Simulation summary

PBEsol+SOC predicts that SmAuO2 [R-3m] (remark: another spin order may be lower) has a magnetic moment of 4.96 μB per formula unit.
r2SCAN predicts that Sc6B8NF [P21/m, #11] has a net magnetic moment of 0.00 μB/formula unit.
r2SCAN predicts that Ni5Al3 intermetallic [R-3m, #166] has a magnetic moment of 0.00 μB per formula unit.
r2SCAN+U gives Ti18Ta2O41 [C2] a total spin moment of 0.00 μB per formula unit.
revPBE+D3 gives scacchite (MnCl2) (remark: D3 may have made this false; in its own antiferromagnetic order) a net moment per formula unit of 0.00 μB.
r2SCAN predicts that the lanthanum platinum oxide LaPtO3 [P21/c, #14] has a total spin moment per formula unit of 0.00 μB.
r2SCAN predicts that the sodium rhodium ruthenium oxide Na5Rh2RuO8 [C2/m, #12] (remark: the magnetic order is undecided) has a magnetic moment per formula unit of 1.29 μB.
PBEsol gives Sr2HfRuO6 [I4/m] a magnetic moment per formula unit of 1.99 μB.
r2SCAN+rVV10 predicts that Ba2CoIr [R3m] has a total magnetization of 2.4 μB per formula unit.
PBEsol gives the vanadium niobium carbide VNbC2 [P-6m2, #187] a total magnetic moment of 0.48 μB/formula unit.
r2SCAN predicts that the tantalum platinum carbide Ta8Pt2C7 [P-3m1, #164] has a magnetic moment of 0.00 μB per formula unit.
PBE predicts that the zinc nickel titanium oxide ZnNiTi2O6 [R3, #146] (remark: another spin order may be lower) has a net moment of 2.0 μB/formula unit.
r2SCAN predicts that the barium platinum phosphide BaPt4P6 [C2/c, #15] has a total spin moment of 0.00 μB/formula unit.
r2SCAN+U gives BaPr2NiO5 [Immm] (remark: 4f moments left out) a total magnetic moment of 0.00 μB/formula unit.
r2SCAN+rVV10 predicts that HgWAsPSe2 [P3m1, #156] has a total spin moment per formula unit of 0.00 μB.
r2SCAN+rVV10 gives SrB2O3(OH)2 [P21, #4] a magnetic moment of 0.00 μB/formula unit.